Simulation summary

At the r2SCAN+rVV10 level, Ag(001) on Zr-ended CaZrO3(010) (orthorhombic perovskite structure) (remark: this method failed a lab check: a work of adhesion's change between two substrates) shows a work of separation of 0.90 J/m², a work of adhesion (at most twice the metal's surface energy) of 0.90 J/m² and a contact angle of 108 degrees. At the DFT-r2SCAN level, orthorhombic Y$_{4}$PdAu$_{3}$ (Pmm2) shows a colour CIELAB (L*) of 79, a colour CIELAB (a*) of 0.00, a colour CIELAB (b*) of 10 and a colour CIELAB (C*) of 10. According to r2SCAN+U, monoclinic Rb$_{3}$Mn$_{2}$PaO$_{8}$ (C2) has a field gradient Vzz (Mn) of 4.32 ×10²¹ V/m², a field gradient's asymmetry (Mn) of 0.70, a quadrupole coupling size (Mn) of 34.5 MHz and a highest NQR line (Mn) of 9.59 MHz. According to DFT-r2SCAN, tetragonal Sc$_{5}$CoAl$_{4}$ (P4/mmm) has a shear modulus of 46.7 GPa, a Young's modulus of 118 GPa, a Poisson ratio of 0.27, a density of 3.51 g/cm³, a hydrostatic bulk modulus of 83.6 GPa and a universal anisotropy index of 5.4.